DFT results

Task: estimate the r²SCAN+rVV10 result for Al(111) grown on CuAlS2(101).
Answer: shortest distance across the interface 2.38 Å and interfacial dipole energy -0.509 eV

Q: What does r²SCAN+rVV10 give for Nb5B6(010) grown on BaZnOS(010)?
A: The shortest distance across the interface is 2.47 Å and the interfacial dipole energy is 0.66 eV.

Q: What does r²SCAN+rVV10 give for Ta(110) grown on SnO2(100)?
A: The shortest distance across the interface is 1.96 Å and the interfacial dipole energy is -0.90 eV.

Task: estimate the r²SCAN+rVV10 result for LaGa2(0001) grown on ferroelectric orthorhombic ZrO2(100).
Answer: shortest distance across the interface 2.25 Å and interfacial dipole energy -0.45 eV

Task: estimate the r²SCAN+rVV10 result for P-43m Cu3NbSe4(100) on I-42m Cu2CdGeSe4(001).
Answer: shortest distance across the interface 2.39 Å

Task: estimate the r²SCAN+rVV10 result for Sr3P4(100) grown on Ag2SeO4(011).
Answer: shortest distance across the interface 1.62 Å

Task: estimate the r²SCAN+rVV10 result for CoSn2(101) grown on CaSb2O6(10-12).
Answer: shortest distance across the interface 2.07 Å and interfacial dipole energy -0.322 eV

Q: What does r²SCAN+rVV10 give for ScAs(100) grown on CaZrO3(001)?
A: The shortest distance across the interface is 2.02 Å and the interfacial dipole energy is 1.28 eV.

Q: What does r²SCAN+rVV10 give for Pd(111) grown on AuSn(0001), coincidence cell 2?
A: The shortest distance across the interface is 2.47 Å.

Task: estimate the r²SCAN+rVV10 result for NbP(001) grown on orthorhombic BiVO4(010).
Answer: shortest distance across the interface 2.07 Å

Q: What does r²SCAN+rVV10 give for Cr2AlC(0001) grown on Xe(111)?
A: The shortest distance across the interface is 4.09 Å and the interfacial dipole energy is 0.257 eV.

Q: What does r²SCAN+rVV10 give for P4/mmm NbIr(100) on P21/c La2Si2O7(011)?
A: The shortest distance across the interface is 2.09 Å and the interfacial dipole energy is 3.43 eV.

Q: What does r²SCAN+rVV10 give for ZnSe(100) grown on MgGeP2(001)?
A: The minimum film–substrate interatomic distance is 2.31 Å.

Task: estimate the r²SCAN+rVV10 result for Nb2AlC(0001) grown on Sr3P4(100).
Answer: shortest distance across the interface 2.42 Å and interfacial dipole energy 0.94 eV

Q: What does r²SCAN+rVV10 give for CuAl(001) grown on Sb2Se3(100)?
A: The shortest distance across the interface is 2.38 Å and the interfacial dipole energy is -0.08 eV.

Task: estimate the r²SCAN+rVV10 result for Cu(111) grown on AgGaS2(101).
Answer: shortest distance across the interface 2.29 Å and interfacial dipole energy 0.211 eV

Q: What does r²SCAN+rVV10 give for Sn(100) grown on TbNiSb(110)?
A: The shortest distance across the interface is 2.59 Å and the interfacial dipole energy is 0.37 eV.

Q: What does r²SCAN+rVV10 give for P42/n Zr3Si(110) on Ia-3 Gd2O3(110)?
A: The shortest distance across the interface is 2.04 Å and the interfacial dipole energy is 1.58 eV.

Task: estimate the r²SCAN+rVV10 result for P-4m2 Ga2AsP(001) [zincblende (100)] on F-43m ZnSe(100), fit 2.
Answer: minimum film–substrate interatomic distance 2.32 Å

Task: estimate the r²SCAN+rVV10 result for Pd2Si(10-10) grown on Ca(110), coincidence cell 3.
Answer: shortest distance across the interface 2.78 Å and work function difference (Pd2Si minus Ca) 1.79 eV

Task: estimate the r²SCAN+rVV10 result for P3121 AlPO4(10-10) on R-3 ZnPtF6(01-12).
Answer: shortest distance across the interface 1.76 Å

Task: estimate the r²SCAN+rVV10 result for Al(100) grown on Ba2ZnN2(001).
Answer: shortest distance across the interface 1.79 Å and interfacial dipole energy 2.38 eV

Task: estimate the r²SCAN+rVV10 result for TiN(100) grown on Rb2P3(011), coincidence cell 2.
Answer: shortest distance across the interface 2.64 Å and interfacial dipole energy 0.919 eV

Q: What does r²SCAN+rVV10 give for In6S7(001) grown on tetragonal BaTiO3(210)?
A: The shortest distance across the interface is 2.02 Å.

Task: estimate the r²SCAN+rVV10 result for Pm-3m Ti3AlC(100) on P42/nmc Zn3P2(001).
Answer: shortest distance across the interface 2.43 Å and interfacial dipole energy 0.771 eV

Task: estimate the r²SCAN+rVV10 result for P-43m Cu3TaSe4(110) on F-43m InP(110).
Answer: shortest distance across the interface 2.19 Å

Q: What does r²SCAN+rVV10 give for Bi3Se4(0001) grown on cubic HfO2(111)?
A: The shortest distance across the interface is 3.14 Å and the interfacial dipole energy is -0.05 eV.

Q: What does r²SCAN+rVV10 give for RuAl(110) grown on ZnAl2S4(110)?
A: The shortest distance across the interface is 2.31 Å and the interfacial dipole energy is 0.44 eV.

Task: estimate the r²SCAN+rVV10 result for Fm-3m Al(111) on Cmcm La3TaO7(110), fit 4.
Answer: shortest distance across the interface 1.76 Å and interfacial dipole energy 1.67 eV

Q: What does r²SCAN+rVV10 give for Pm-3m TiRu(110) on Fdd2 Au2O3(010)?
A: The shortest distance across the interface is 1.78 Å and the interfacial dipole energy is -1.36 eV.

Q: What does r²SCAN+rVV10 give for Ni3Sn4(100) grown on MgS(100)?
A: The shortest distance across the interface is 2.22 Å.

Task: estimate the r²SCAN+rVV10 result for SiO2(100) (P41212) grown on PbS(100).
Answer: shortest distance across the interface 2.09 Å